## C10H14N8O4S2 [P21/c], N vacancy, site 4e at 0.04 0.16 0.6
r2SCAN+rVV10 with HSE06 band edges results
remark: further charges may be stable
ZPL energy for hole capture by the -1 charge state: 2.63 eV
relaxation energy for hole capture in charge state -1: 0.77 eV
mean phonon energy E_ph for capture of a hole by the -1 charge state: 90 meV
classical nonradiative hole-trapping barrier (defect charge -1 before capture): 1.11 eV
peak photon energy emitted if hole capture by the -1 charge state is radiative: 1.85 eV
emission linewidth at room temperature for hole capture by the -1 charge state: 0.64 eV

## AgZnGaTe3 [Cm], Zn vacancy
r2SCAN+rVV10 with HSE06 band edges results
remark: further charges may be stable
no-phonon line energy for electron trapping by the defect in charge state -1: 0.68 eV
E_rel (e⁻ capture at q = -1): 0.07 eV
photoluminescence peak energy for radiative recombination of a conduction-band electron with the defect in charge state -1: 0.61 eV
emission bandwidth at room temperature for electron capture by a center of charge -1: 0.14 eV

## orthorhombic GeS [Pnma], N on S's site
r2SCAN+rVV10 with HSE06 band edges results
no-phonon line energy for electron trapping by the defect in charge state 0: 1.42 eV
E_rel (e⁻ capture at q = 0): 0.21 eV
avg. phonon energy (e⁻ capture at q = 0): 37 meV
HR factor S, lower limit (e⁻ capture, charge state 0): 5.7
classical activation energy for non-radiative electron capture by a centre of charge 0: 1.77 eV
photoluminescence peak energy for radiative recombination of a conduction-band electron with the defect in charge state 0: 1.22 eV

## Ba3Hf2O7 [I4/mmm, No. 139], Hf vacancy defect (Vac_Hf)
r2SCAN with HSE06 band edges results
no-phonon line energy for electron trapping by the defect in charge state -3: 3.18 eV
E_rel (e⁻ capture at q = -3): 0.86 eV
avg. phonon energy (e⁻ capture at q = -3): 37 meV
HR factor S, lower limit (e⁻ capture, charge state -3): 23.0
classical activation energy for non-radiative electron capture by a centre of charge -3: 1.57 eV
photoluminescence peak energy for radiative recombination of a conduction-band electron with the defect in charge state -3: 2.32 eV